Q: What does DFT-r2SCAN give for monoclinic Ti4Ni2Zn5 (P2/m)?
A: The density of states at the Fermi level is 0.60 per eV per atom.

Task: estimate the DFT-r2SCAN result for triclinic Pd4Ag2Au5 (P-1).
Answer: elastic constant C11 221 GPa, elastic constant C12 116 GPa, elastic constant C13 128 GPa, elastic constant C22 220 GPa, elastic constant C23 124 GPa and elastic constant C33 218 GPa